DFT results

Crystal & Symmetry & Case & experimental value & Method & Remark & Calculated band gap [eV] \\
\hline
LaScAl$_{2}$O$_{6}$ & P4/mmm, No. 123 & - & - & B3LYP & - & 3.74 \\
hafnium titanate & Pmn2$_{1}$, No. 31 & - & HfTiO4 (orthorhombic, Pbcn): optical gap = 3.42 eV (film, as deposited, indirect allowed transition, XPS Hf:Ti 0.48:0.52, optical absorption) & DFT (r2SCAN) & - & 1.94 \\
tin disulfide & C2/m, No. 12 & - & SnS2 (2H, P-3m1): band gap = 2.2 eV (indirect) & r2SCAN+rVV10 & - & 1.67 \\
SrMg$_{2}$Ti$_{2}$O$_{7}$ & P1, No. 1 & ordered, space group Cm, 67% unlike pairs & - & DFT (LDA) & - & 0.70 \\
FePdPtAg & P4mm & - & - & DFT (r2SCAN) & - & 0.00 \\
Ta4MoFe3 & I4/mmm & - & - & DFT-PBEsol & - & 0.00 \\
nickel pyroarsenate & P$\bar{3}$, No. 147 & - & - & hybrid DFT (HSE06) & - & 2.66 \\
CsTmZnSe3 & Cmcm & - & - & hybrid DFT (HSE06) & 4f levels left out & 3.07 \\
Rb2LiCdBr5 & Cmc21 & - & - & hybrid DFT (HSE06) & - & 4.13 \\
Cd$_{3}$Hg$_{2}$S$_{4}$Te & Imm2, No. 44 & pressurized to 2 GPa & - & hybrid DFT (HSE06) & - & 0.79 \\
WIn3Al8Sb12 & P1 & - & - & hybrid DFT (HSE06) & - & 0.55 \\
SrBi6V4O20 & P-1 & - & - & DFT (r2SCAN) & - & 3.16 \\
W2RuPt & I4/mmm & - & - & hybrid DFT (HSE06) & - & 0.00 \\
antimony trisulfide & P$\bar{3}$m1, No. 164 & - & Sb2S3 (orthorhombic, Pnma): band gap = 1.7 eV (300 K) & vdW-DF3-opt1 & - & 0.35 \\
Cs2SrPb2Se4 & C2/m & -0.5% biaxial strain in the (001) plane & - & DFT-PBEsol & - & 1.09 \\
CeAgVO$_{5}$ & C2/c, No. 15 & - & - & hybrid DFT (HSE06) & - & 3.19 \\
thulium borate & Ama2, No. 40 & - & - & DD-r2SCANH & 4f levels left out & 7.92 \\
Ag$_{2}$PtF$_{6}$ & P4$_{2}$/mnm, No. 136 & - & - & hybrid DFT (HSE06) & - & 3.32 \\
Co$_{2}$Ru$_{4}$Ni$_{6}$Cu$_{3}$ & C2/m, No. 12 & uniaxial [010] strain of -2.25%, laterally clamped & - & N12 & - & 0.00 \\
Ra8Ga8O19 & C2/m & - & - & hybrid DFT (HSE06) & - & 2.40 \\
Zn3CdIn2P2N8 & P1 & - & - & hybrid DFT (HSE06) & - & 2.39 \\
α-VIr & Cmmm, No. 65 & uniaxial [010] strain of +2.4%, laterally clamped & - & AM05 & - & 0.00 \\
CaHf$_{3}$Pt$_{3}$CuSn$_{3}$Sb & R3m, No. 160 & - & - & hybrid DFT (HSE06) & - & 0.48 \\
Bi2Ge3Se6 & R3m & - & - & hybrid DFT (HSE06) & - & 0.00 \\